We ran r²SCAN+rVV10 on CaCdO2 (R-3m) and found that its net magnetic moment per formula unit is 0.00 μB.